Calculated properties

According to rev-vdW-DF2, Sr2Cu intermetallic [Fm-3m] has a cell volume of 432.0 Å³ and a number of atoms in the cell of 12.
According to GGA-PBEsol, M'-type dysprosium tantalate (remark: not the ground state) has a cell volume V (12 atoms) of 145.9 Å³.
According to r²SCAN, Ga3AlNSb3 [R3m] has a cell volume V (hexagonal axes) of 593.4 Å³ and a number of formula units Z of 3.
According to SevenNet-l3i5 (machine-learned potential), RuCo2Al3 intermetallic [P4/mmm] has a volume of the conventional unit cell (Z = 1) of 74.31 Å³.
At the r²SCAN level, Ba2AlNbO6 [Fm-3m] shows a unit cell volume of 506.8 Å³ and a number of atoms in the cell of 40.
At the rVV10 level, Hf2TaS2Se4 [P3m1] shows a volume of the unit cell (9 atoms) of 213.6 Å³.
According to r²SCAN, cubic perovskite barium titanate has a volume of the unit cell of 64.40 Å³ and a number of atoms in the cell of 5.
At the HSE level, KGaP2 [P212121] shows a conventional cell volume (Z = 4) of 404.0 Å³.
At the r²SCAN level, the uranium rhenium boride UReB4 [R-3m] shows a unit-cell volume (hexagonal axes, Z = 6) of 356.4 Å³.
At the r2SCAN+D3(BJ) level, Ti3Cu3SiGe2 [P-62m] shows a unit cell volume (9 atoms) of 124.2 Å³.
At the HSE level, Cs2CaZn2Se3S [Cm] shows a cell volume V of 530.5 Å³ and a number of atoms in the cell of 18.
At the MACE-MPA-0 (machine-learned potential) level, K2La2Si3O10 [I4/mmm] shows a cell volume of 406.3 Å³, a number of atoms in the cell of 34 and a volume per atom of 11.95 Å³.
At the GGA-PBEsol level, KNaTaNbO6 [R3m] shows a cell volume (hexagonal axes) of 375.8 Å³ and a number of formula units Z of 3.
At the GGA-PBEsol level, calcium thioaluminate [Fd-3m] shows a unit-cell volume of 1159 Å³, a number of atoms in the cell of 56 and a volume per atom of 20.69 Å³.
According to GGA-PBEsol, CsCl-type LaZn has a conventional cell volume of 50.22 Å³ and a number of formula units Z of 1.
At the r2SCAN+SOC level, MgSc3Pd2 intermetallic [P4/mmm] shows a conventional cell volume of 117.3 Å³ and a number of atoms in the cell of 6.
According to r²SCAN, BaTiTeO6 [P312] has a volume of the conventional unit cell of 136.3 Å³, a number of formula units Z of 1 and a volume per atom of 15.14 Å³.
According to WC, Cd3SSe2 [P3m1] has a volume of the unit cell (12 atoms) of 320.7 Å³.
According to GGA-PBE, SiGe [Pmna] has a unit-cell volume of 176.7 Å³ and a number of atoms in the cell of 8.
At the r²SCAN level, Lu2InF7 [Cmmm] shows a volume of the conventional unit cell (Z = 2) of 326.4 Å³.
According to PET-OMat-S (machine-learned potential), AsTe2 [C2/m] has a volume of the conventional unit cell (12 atoms) of 360.7 Å³ and a volume per atom of 30.06 Å³.
At the r²SCAN level, the platinum nickel silicide PtNi3Si2 [P4mm] shows a unit cell volume of 72.05 Å³ and a number of formula units Z of 1.
According to r2SCAN-L, Zr2GaSb3 [P-4m2] has a unit cell volume (Z = 1) of 136.2 Å³ and a volume per atom of 22.69 Å³.
At the HSE level, the hafnium manganese nitride Hf3MnN [Cmcm] shows a unit cell volume of 311.8 Å³ and a number of atoms in the cell of 20.
According to r²SCAN, the barium copper oxide Ba3Cu2O5 [Immm] has a volume of the conventional unit cell of 324.8 Å³ and a number of formula units Z of 2.
At the GGA-PBE level, the lithium osmium phosphide LiOs2P2 [I4/mmm] shows a unit cell volume of 150.5 Å³ and a number of atoms in the cell of 10.
According to mBEEF, L12 NbCo3 [Pm-3m] has a unit cell volume (4 atoms) of 45.86 Å³.
At the WC level, Sn [Imma] shows a conventional cell volume of 107.2 Å³, a number of atoms in the cell of 4 and a volume per atom of 26.81 Å³.
At the PET-OMat-S (machine-learned potential) level, β-sodium borohydride [P4_2/nmc] shows a unit cell volume (Z = 2) of 111.3 Å³ and a volume per atom of 9.275 Å³.
According to r²SCAN, scandium oxysulfide [Fddd] has a volume of the unit cell of 554.8 Å³ and a number of formula units Z of 8.
At the GGA-PBE level, the ruthenium nickel silicide RuNiSi2 [P2_1] shows a unit cell volume of 98.82 Å³ and a number of formula units Z of 2.
At the r2SCAN+D3(BJ) level, Zn2OCl2 [P-3m1] shows a conventional cell volume of 78.55 Å³, a number of formula units Z of 1 and a volume per atom of 15.71 Å³.